{"compound": "Cu₂CdGeTe₂S₂", "space_group": "C2", "method": "r²SCAN with spin–orbit coupling", "remark": "The undoped crystal's own electrons and holes change the coefficient by 10 μV/K or more up to 10¹⁸ per cm³ at 600 K and up to 10¹⁹ at 900 K, and the second set's often at heavier doping and lower temperature too. Those values, of which some even have their sign reversed, hang on the gap, and on giving electrons and holes the same relaxation time. r2SCAN usually makes a gap too narrow. HSE06 gives these bands a gap of 0.97 eV", "intrinsic σ/τ at 300 K [×10¹⁸ per Ω m s]": 0.00083, "intrinsic σ/τ at 600 K [×10¹⁸ per Ω m s]": 0.084, "intrinsic σ/τ at 900 K [×10¹⁸ per Ω m s]": 0.53}
{"compound": "Rb₆UMo₄O₁₈", "space_group": "C2/c", "method": "r²SCAN", "principal EFG component V_zz at the U site [×10²¹ V/m²]": 81.7, "η of the EFG at U": 0.09}
{"compound": "Bi2SeS2", "space_group": "R-3m", "method": "AMSET without the carriers' screening of phonons (r²SCAN's bands fitted to HSE06's, with spin-orbit coupling)", "hole mobility at 600 K (AMSET) [cm² V⁻¹ s⁻¹]": 6, "p-type PF_max (AMSET, 600 K) [μW/(cm K²)]": 15.5, "S (AMSET, p = 10¹⁹ cm⁻³, T = 600 K) [μV/K]": 511, "ZT_max (p-type, T = 600 K, κ_ph assumed)": 0.65, "μ_h (AMSET, 600 K, second-best axis) [cm² V⁻¹ s⁻¹]": 6, "hole POP scattering rate at 600 K (undoped crystal) [per ps]": 284.2}
{"compound": "Cd₆SnSe₄S₄", "space_group": "P4̄2m", "system": "(102)-oriented surface", "method": "r²SCAN+rVV10", "surface energy [J m-2]": 0.63}